Calculated properties

Interstitial Y in orthorhombic YF3 (Pnma) was studied in r2SCAN with HSE06 band edges, where its transition level ε(+3/+2) measured from the VBM equals 6.78 eV, its transition level ε(+3/+2) measured down from the CBM equals 3.48 eV, its transition level ε(+2/+1) measured from the VBM equals 7.61 eV, its transition level ε(+2/+1) measured down from the CBM equals 2.64 eV, its transition level ε(+1/0) measured from the VBM equals 8.25 eV and its transition level ε(+1/0) measured down from the CBM equals 2.01 eV.
Within HSE06 hybrid DFT, the F_{Se} defect in MoW₂Se₂S₄ (No. 187) is found to have a transition level ε(+1/0) measured from the VBM of 0.98 eV and a transition level ε(+1/0) measured down from the CBM of 0.49 eV.
The In_{Sr} defect in In₂Sr₂O₅ (No. 12) was studied in DD-RSH-CAM (remark: further charges may be stable), where its transition level ε(+1/-1) measured from the VBM equals 3.93 eV and its transition level ε(+1/-1) measured down from the CBM equals 0.24 eV.
Within r2SCAN+rVV10 with HSE06 band edges, the S_{O} defect in SnHPO₄ (No. 14) (site 4e at 0.49 0.08 0.77) is found to have a transition level ε(+1/0) measured from the VBM of 1.40 eV and a transition level ε(+1/0) measured down from the CBM of 3.05 eV.
Within r2SCAN with HSE06 band edges, F on O's site in LaLuO3 (Pnma) (site 4c at 0.45 0.25 0.62) (remark: further charges may be stable) is found to have a transition level ε(+1/-1) measured from the VBM of 5.30 eV and a transition level ε(+1/-1) measured down from the CBM of 1.06 eV.
Within r2SCAN with HSE06 band edges, the Fᵢ defect in PdRb₂F₆ (No. 225) is found to have a transition level ε(0/-1) measured from the VBM of 2.89 eV and a transition level ε(0/-1) measured down from the CBM of 1.72 eV.
Within PBE0, V_{Al}-Y_{Al} in sapphire (Al₂O₃) (remark: Y_Al–v_Al(+2) can rearrange into a lower defect; the host may rearrange around Y_Al–v_Al(+2); Y_Al–v_Al(+1) can rearrange into a lower defect; the host may rearrange around Y_Al–v_Al(+1); Y_Al–v_Al can rearrange into a lower defect) is found to have a transition level ε(+2/+1) measured from the VBM of 1.12 eV.
Sb on Te's site in SnTe3O8 (Ia-3) was studied in r2SCAN with HSE06 band edges, where its transition level ε(0/-1) measured from the VBM equals 1.78 eV and its transition level ε(0/-1) measured down from the CBM equals 2.87 eV.
Within HSE06 hybrid DFT, the La_{Sr} defect in Ca₅SrS₆ (No. 12) (remark: further charges may be stable) is found to have a transition level ε(+1/0) measured from the VBM of 3.38 eV and a transition level ε(+1/0) measured down from the CBM of 0.05 eV.
The Hᵢ defect in In₂Te₃ (No. 109) was studied in r2SCAN+rVV10 with HSE06 band edges, where its transition level ε(+1/-1) measured from the VBM equals 1.04 eV and its transition level ε(+1/-1) measured down from the CBM equals 0.87 eV.
Within HSE06 hybrid DFT, B on Mg's site next to Sc on Mg's site in MgO (Fm-3m) is found to have a transition level ε(+2/+1) measured from the VBM of 5.35 eV, a transition level ε(+2/+1) measured down from the CBM of 1.19 eV, a transition level ε(+1/0) measured from the VBM of 5.77 eV, a transition level ε(+1/0) measured down from the CBM of 0.77 eV, a transition level ε(0/-1) measured from the VBM of 5.86 eV and a transition level ε(0/-1) measured down from the CBM of 0.68 eV.
Te on Zn's site in ZnBeTe2 (Pmn21) was studied in r2SCAN+rVV10 with HSE06 band edges, where its transition level ε(+2/+1) measured from the VBM equals 0.17 eV, its transition level ε(+2/+1) measured down from the CBM equals 2.45 eV, its transition level ε(+1/0) measured from the VBM equals 0.54 eV, its transition level ε(+1/0) measured down from the CBM equals 2.09 eV, its transition level ε(0/-1) measured from the VBM equals 1.44 eV and its transition level ε(0/-1) measured down from the CBM equals 1.18 eV.